Computed values

We ran DFT (r2SCAN) on Sr2CaGa2 (space group P4/mbm) and found that its Ga–Ga nearest-neighbor distance is 2.50 Å, its shortest Ca–Ga bond length is 3.34 Å and its shortest Sr–Ga bond length is 3.40 Å.

When Ba4Ge2Bi5 (space group P2/m) is calculated with r²SCAN+rVV10, the Ge–Ge nearest-neighbor distance is 2.51 Å, the shortest Ge–Bi bond length is 2.86 Å, the Bi–Bi nearest-neighbor distance is 3.15 Å, the shortest Ba–Bi bond length is 3.54 Å and the shortest Ba–Ge bond length is 3.55 Å.

When BiGeTe3 (space group P-31m, trigonal) is calculated with r²SCAN+rVV10, the Ge–Ge nearest-neighbor distance is 2.41 Å, the shortest Ge–Te bond length is 2.59 Å and the shortest Bi–Te bond length is 3.17 Å.

When Cu2CoSnSe4 (space group I-42m) is calculated with DFT (r2SCAN), the shortest Cu–Se bond length is 2.40 Å, the shortest Co–Se bond length is 2.41 Å and the shortest Sn–Se bond length is 2.59 Å.

We ran r²SCAN+U on NbFeSr4O8 (space group Cmmm, orthorhombic) and found that its shortest Nb–O bond length is 1.95 Å, its shortest Fe–O bond length is 2.00 Å and its shortest Sr–O bond length is 2.42 Å.

We ran DFT (r2SCAN) on Zn2Ni3Nb (space group P4/mmm, tetragonal) and found that its shortest Ni–Zn bond length is 2.47 Å and its shortest Nb–Ni bond length is 2.69 Å.

We ran DFT (r2SCAN) on Mg2Ag2Zn3 (space group C2/m) and found that its Zn–Zn nearest-neighbor distance is 2.51 Å, its shortest Ag–Zn bond length is 2.63 Å and its shortest Mg–Ag bond length is 2.78 Å.

When InMn2Rb2Cl7 (space group I4/mmm, tetragonal) is calculated with r²SCAN+U+rVV10, the shortest Mn–Cl bond length is 2.50 Å, the shortest Rb–Cl bond length is 3.24 Å and the shortest In–Cl bond length is 3.49 Å.

We ran DFT (r2SCAN) on Os2Pu (space group P6_3/mmc, hexagonal) and found that its Os–Os nearest-neighbor distance is 2.60 Å and its shortest Pu–Os bond length is 3.10 Å.

We ran DFT (r2SCAN) on BiPdTi6 (space group Pm-3, cubic) and found that its Ti–Ti nearest-neighbor distance is 2.47 Å, its shortest Ti–Pd bond length is 2.86 Å and its shortest Ti–Bi bond length is 2.92 Å.

We ran r²SCAN+rVV10 on Zn2CdSe3 (space group Cc, monoclinic) and found that its shortest Zn–Se bond length is 2.43 Å and its shortest Cd–Se bond length is 2.62 Å.

We ran r²SCAN+rVV10 on CaCsAs (space group P4/nmm, tetragonal) and found that its shortest Ca–As bond length is 2.96 Å and its shortest Cs–As bond length is 3.68 Å.

We ran DFT (r2SCAN) on Ni9Mn2Mg (space group P4/mmm, tetragonal) and found that its shortest Mn–Ni bond length is 2.49 Å, its Ni–Ni nearest-neighbor distance is 2.50 Å and its shortest Mg–Ni bond length is 2.52 Å.

We ran DFT (r2SCAN) on MgCu4Zn8 (space group I4/mmm) and found that its Cu–Cu nearest-neighbor distance is 2.46 Å, its shortest Cu–Zn bond length is 2.48 Å and its shortest Mg–Zn bond length is 2.95 Å.

We ran DFT (r2SCAN) on CaCu2GaSi (space group Imm2) and found that its shortest Cu–Si bond length is 2.32 Å, its shortest Cu–Ga bond length is 2.45 Å and its shortest Ca–Cu bond length is 3.07 Å.

When Au3Pd8 (space group C2/m, monoclinic) is calculated with DFT (r2SCAN), the shortest Pd–Au bond length is 2.80 Å and the Pd–Pd nearest-neighbor distance is 2.80 Å.